Simulation summary

| compound | symmetry | functional | result |
|---|---|---|---|
| Ba₃Ho₂OsO₉ | P3̄m1 | r2SCAN | sizes of spin moments without 4f moments (with spin-orbit coupling, Os) 0.85 μB; net spin moment without 4f moments (with spin-orbit coupling) 1.89 μB per formula unit |
| K₂Nd₂PaSe₆ | C2/m | r2SCAN+rVV10 | sizes of spin moments without 4f moments (with spin-orbit coupling, Pa) 0.93 μB; net spin moment without 4f moments (with spin-orbit coupling) 0.95 μB per formula unit |